| crystal | space group | method | unit cell volume (hexagonal axes) [Å³] | number of atoms in the cell |
|---|---|---|---|---|
| LaB<sub>2</sub>C | R-3m | PET-OMat-S (machine-learned potential) | 459.6 | 36 |